With r2SCAN meta-GGA, we obtain for cubic DyRh₃C in Pm3̄m a wavelength (dip in reflectance) of 740 nm and a reflectance (dip in reflectance) of 49 %.
With r2SCAN meta-GGA, we obtain for tetragonal Sr₂Mg₄InSn₃ in P4̄m2 a wavelength (dip in reflectance) of 640 nm and a reflectance (dip in reflectance) of 41 %.
With r2SCAN meta-GGA, we obtain for Mg5InSn3 in P63/mcm a wavelength (dip in reflectance) of 490 nm and a reflectance (dip in reflectance) of 75 %.
Calculations on orthorhombic AuP₃ in Pmmn with r2SCAN meta-GGA yield a wavelength (dip in reflectance) of 740 nm and a reflectance (dip in reflectance) of 36 %.
Calculations on YNb2N4 in Cmcm with r2SCAN meta-GGA yield a wavelength (dip in reflectance) of 740 nm and a reflectance (dip in reflectance) of 31 %.
With r2SCAN+rVV10, we obtain for trigonal BaAg₃Sb₂ in P3̄m1 a wavelength (dip in reflectance) of 700 nm and a reflectance (dip in reflectance) of 29 %.
Calculations on hexagonal Sc₃Rh₂Ga₃Ge in P6̄2m with r2SCAN meta-GGA yield a wavelength (dip in reflectance) of 400 nm and a reflectance (dip in reflectance) of 49 %.
With r2SCAN meta-GGA, we obtain for tetragonal RuAl₈ in I4/mmm a wavelength (dip in reflectance) of 460 nm and a reflectance (dip in reflectance) of 64 %.
Calculations on hexagonal MgZnIn in P6₃/mmc with r2SCAN meta-GGA yield a wavelength (dip in reflectance) of 520 nm and a reflectance (dip in reflectance) of 81 %.
With r2SCAN meta-GGA, we obtain for tetragonal Mg₉InGa₂ in P4/mmm a wavelength (dip in reflectance) of 520 nm and a reflectance (dip in reflectance) of 78 %.
With r2SCAN meta-GGA, we obtain for tetragonal Mg₂ZrCu in P4mm a wavelength (dip in reflectance) of 620 nm and a reflectance (dip in reflectance) of 52 %.
Calculations on tetragonal Mo₂FeGaN in P4/mmm with r2SCAN meta-GGA yield a wavelength (dip in reflectance) of 670 nm and a reflectance (dip in reflectance) of 56 %.
Calculations on orthorhombic CaLaRh₂In₄ in Amm2 with r2SCAN meta-GGA yield a wavelength (dip in reflectance) of 520 nm and a reflectance (dip in reflectance) of 45 %.
With r2SCAN meta-GGA, we obtain for tetragonal Y₂ScCu₃ in P4/mmm a wavelength (dip in reflectance) of 420 nm and a reflectance (dip in reflectance) of 30 %.
With r2SCAN meta-GGA, we obtain for tetragonal Ir₂AuGa₂ in P4/mbm a wavelength (dip in reflectance) of 670 nm and a reflectance (dip in reflectance) of 55 %.
Calculations on Hf3Mo2Pt in P-3m1 with r2SCAN meta-GGA yield a wavelength (dip in reflectance) of 390 nm and a reflectance (dip in reflectance) of 47 %.
With r2SCAN meta-GGA, we obtain for hexagonal Hf₃Zr₃GaBi₂ in P6̄2m a wavelength (dip in reflectance) of 470 nm and a reflectance (dip in reflectance) of 39 %.
Calculations on hexagonal HfZnIn in P6̄m2 with r2SCAN meta-GGA yield a wavelength (dip in reflectance) of 480 nm and a reflectance (dip in reflectance) of 45 %.
With r2SCAN meta-GGA, we obtain for tetragonal Li₂IrPdN in P4/mmm a wavelength (dip in reflectance) of 700 nm and a reflectance (dip in reflectance) of 50 %.
Calculations on hexagonal Ba₂Zn₆Sn₃ in P6̄2m with r2SCAN meta-GGA yield a wavelength (dip in reflectance) of 700 nm and a reflectance (dip in reflectance) of 49 %.
Calculations on tetragonal TiCuGaGe in P4/nmm with r2SCAN meta-GGA yield a wavelength (dip in reflectance) of 690 nm and a reflectance (dip in reflectance) of 48 %.
With r2SCAN meta-GGA, we obtain for orthorhombic ScTa₃C₄ in Cmmm a wavelength (dip in reflectance) of 580 nm and a reflectance (dip in reflectance) of 29 %.
With r2SCAN meta-GGA, we obtain for orthorhombic ScGe in Cmcm a wavelength (dip in reflectance) of 390 nm and a reflectance (dip in reflectance) of 41 %.
With r2SCAN meta-GGA, we obtain for Sc4AsTe2Se in P2/m a wavelength (dip in reflectance) of 470 nm and a reflectance (dip in reflectance) of 26 %.